DFT results

Compound & Space group & Theory & Remark & Result \\
\hline
A15 V3As & Pm-3n & GGA-PBEsol & - & unit cell volume 102.9 Å³; number of atoms in the cell 8 \\
Ta2Ag & P-1 & GGA-PBEsol & doubtful: it relaxed to a cell whose proportions differ from the given one's by over 8% & unit cell volume (6 atoms) 105.1 Å³ \\